Ca3NAs [Pnma] by DFT-PBEsol → unit cell volume 417.0 Å³, number of atoms in the cell 20
plutonium oxyfluoride [P4/nmm] by DFT-PBEsol → unit cell volume (Z = 2) 86.25 Å³
MoW3 [Fm-3m] by PET-MAD-S 1.6 (machine-learned potential) → unit cell volume (16 atoms) 254.3 Å³
SrCa2Ga [P4/mmm] by DFT-r2SCAN → unit cell volume 143.8 Å³, number of atoms in the cell 4, volume per atom 35.94 Å³
CuNi5Sb2 [I4/mmm] by DFT-r2SCAN → unit cell volume 205.6 Å³, number of formula units Z 2
tellurium [Pm-3m] by DFT-PBEsol → unit cell volume 31.25 Å³, number of atoms in the cell 1
Zr4Ge3Sn [P3m1] by optB88-vdW → unit cell volume 180.9 Å³, number of formula units Z 1
TiV2C2 [R-3m] by DFT-r2SCAN → unit cell volume (hexagonal axes, 15 atoms) 158.5 Å³
lithium aluminum disulfide [R-3m] by r2SCANh → unit cell volume (hexagonal axes, Z = 3) 189.7 Å³
In8TcAs7S32 [I-4] by DFT-r2SCAN → unit cell volume (96 atoms) 2540 Å³
MnWV4 [I-4m2] by SevenNet-0 (machine-learned potential) → unit cell volume 164.1 Å³, number of formula units Z 2
MoPdGe [P4/nmm] by DFT-PBEsol → unit cell volume (6 atoms) 93.42 Å³
nickel chloride [P21/c] by r2SCAN+rVV10 → unit cell volume 119.8 Å³, number of atoms in the cell 6
Cs2BeSiS4 [Fddd] by r2SCAN+rVV10 → unit cell volume 1787 Å³, number of formula units Z 8
Li3SrMnN3 [R-3] by DFT-r2SCAN → unit cell volume (hexagonal axes) 557.3 Å³, number of atoms in the cell 48
HZO [P4/mmm] by SevenNet-0 (machine-learned potential) → unit cell volume (6 atoms) 66.78 Å³
cubic Sr2NiWO6 [Fm-3m] by PET-OMat-S+D3(BJ) (machine-learned potential) → unit cell volume 502.5 Å³, number of atoms in the cell 40
RhPS [Pmn21] by DFT-PBE → unit cell volume (6 atoms) 94.44 Å³, volume per atom 15.74 Å³
Cu3AsSe3S [R3m] by r2SCAN-L → unit cell volume (hexagonal axes, 24 atoms) 504.4 Å³
Rb2AgLaCl6 [Fm-3m] by WC → unit cell volume 1261 Å³, number of atoms in the cell 40, volume per atom 31.53 Å³
ZrTiSn2O6 [R3] by DFT-r2SCAN → unit cell volume (hexagonal axes, 30 atoms) 513.3 Å³, volume per atom 17.11 Å³
ZrCo3B2 [R-3m] by DFT-r2SCAN → unit cell volume (hexagonal axes, 54 atoms) 542.2 Å³, volume per atom 10.04 Å³
ZnInPS [R3m] by DFT (LDA) → unit cell volume (hexagonal axes, 12 atoms) 261.2 Å³, volume per atom 21.77 Å³
rock-salt scandium nitride [Fm-3m] by DFT-r2SCAN → unit cell volume (8 atoms) 91.73 Å³
Cd2Be2SSe3 [P3m1] by PET-OMAD-S (machine-learned potential) → unit cell volume (8 atoms) 171.7 Å³, volume per atom 21.46 Å³
Cu2Al2Te3Se [C2] by DFT-HSE06 → unit cell volume 418.4 Å³, number of formula units Z 2, volume per atom 26.15 Å³
MgB2C2 [I4/mcm] by PET-OMAD-S (machine-learned potential) → unit cell volume (20 atoms) 180.2 Å³
Ca4PAsI2 [P2/m] by PET-MAD-S 1.6+D3(BJ) (machine-learned potential) → unit cell volume (8 atoms) 237.5 Å³, volume per atom 29.69 Å³
NaFeCr2O8 [C2/m] by r2SCAN+U → unit cell volume 320.9 Å³, number of formula units Z 2
ZrPtPdZn [F-43m] by rMS-RPBEl → unit cell volume 261.8 Å³, number of formula units Z 4
C8H6CrO3 [P21/c] by r2SCAN+rVV10 → unit cell volume (72 atoms) 756.0 Å³
Ba2SrAu3In9 [Fmm2] by DFT-PBEsol → unit cell volume 1597 Å³, number of formula units Z 4